Calculated properties

Calculations on tetragonal GaMnGe (space group I4/mmm) with LDA yield a M_tot per f.u. of 2.35 μB. Calculations on hexagonal Be₅Re₃Hf₄ (space group P6₃/mmc) with r2SCAN yield a magnetic moment of 0.00 μB per formula unit. Calculations on orthorhombic FeMn₃Ge₂ (space group Ibam) with r2SCAN+rVV10 yield a total spin moment of 0.00 μB per formula unit. With r2SCAN, we obtain for monoclinic PtRh₃Ni (space group C2/m) a magnetic moment per formula unit of 1.97 μB. With PBE, we obtain for antiperovskite SnFe₃N (space group Pm3̄m) a total magnetic moment of 5.14 μB per formula unit. With r2SCAN, we obtain for tetragonal AgLaAs₂ (space group P4/nmm) a magnetic moment of 0.00 μB/formula unit. Calculations on AlCo3Pt2 (space group P2/m) with PBEsol (remark: another spin order may be lower) yield a M_tot per f.u. of 4.26 μB. With r2SCAN+U, we obtain for Mg14ZnCoO16 (space group Pmmm) a magnetic moment of 0.00 μB/formula unit. With r2SCAN+rVV10, we obtain for orthorhombic Y₂SrTe₄ (space group Pnma) a net magnetic moment of 0.00 μB per formula unit. Calculations on monoclinic GaInAg₂Te₂Se₂ (space group C2) with r2SCAN+rVV10 yield a net magnetic moment of 0.00 μB/formula unit. With r2SCANh, we obtain for Ba15SrZr12Ti4O48 (space group Cm) a net magnetic moment of 0.00 μB per formula unit. Calculations on C4H14F2CoN2O6 (space group P21/c) with HSE06 (remark: another spin order may be lower) yield a magnetic moment per formula unit of 3.00 μB. With r2SCAN, we obtain for rhombohedral Al₄TbSr (space group R3̄m) (remark: 4f moments left out) a net magnetic moment of 0.00 μB per formula unit. Calculations on trigonal InHfScN (space group P3̄m1) with PBEsol yield a total spin moment of 0.00 μB per formula unit. Calculations on monoclinic ZrSr₂Se₄ (space group P2₁/c) with r2SCAN yield a net moment of 0.00 μB/formula unit. With r2SCAN+rVV10, we obtain for Heusler TiCo₂Si a net moment of 2.0 μB/formula unit. With PBE+U, we obtain for orthorhombic Ni₂FeAs₂O₈ (space group Cmce) a magnetic moment of 0.00 μB/formula unit. With rMS-RPBEl, we obtain for rhombohedral Ti₂Si₅C₅Sn₂ (space group R3m) (remark: another spin order may be lower) a magnetic moment per formula unit of 0.59 μB. Calculations on hexagonal cesium platinide (space group P6₃/mmc) with HSE06 yield a net magnetic moment of 0.00 μB/formula unit. Calculations on tetragonal FeLiF₄ (space group I4₁/amd) with mBJ (remark: not the ground state) yield a net magnetic moment of 5.00 μB per formula unit. With r2SCAN, we obtain for orthorhombic Pb₅Li₂Cs₂ (space group Amm2) a magnetic moment of 0.00 μB/formula unit. With r2SCAN, we obtain for hexagonal Ca₅O₁₃P₃ (space group P6₃/m) a total spin moment per formula unit of 0.00 μB. Calculations on monoclinic VRu₃Ca₄O₁₄ (space group C2) with r2SCAN+U yield a total spin moment of 0.00 μB per formula unit. With vdW-DF3-opt2, we obtain for rhombohedral bismuth indate (space group R3̄) a net magnetic moment of 0.00 μB per formula unit. With rev-vdW-DF2, we obtain for YC (space group C2/m) a total magnetic moment per formula unit of 0.00 μB. With r2SCAN, we obtain for rhombohedral YGdP₂ (space group R3̄m) a net moment per formula unit of 6.98 μB. Calculations on tetragonal MnSrSb₂ (space group P4/nmm) with LDA (remark: not the ground state) yield a total spin moment of 3.31 μB/formula unit. Calculations on IrGe2 (space group Fm-3m) with r2SCAN+rVV10 yield a total spin moment of 0.00 μB per formula unit. Calculations on orthorhombic FeV₂ (space group Fmmm) with PBEsol+SOC (remark: another spin order may be lower) yield a total magnetic moment of 0.95 μB/formula unit. Calculations on Zr4CoRu3 (space group P4/mmm) with r2SCAN yield a total magnetic moment per formula unit of 1.25 μB. Calculations on rhombohedral HfMnCl₆ (space group R3̄) with r2SCAN+U+rVV10 yield a total magnetic moment of 0.00 μB/formula unit. Calculations on tetragonal MoSn₂O₆ (space group P4₂/mnm) with r2SCAN yield a total spin moment of 0.00 μB per formula unit.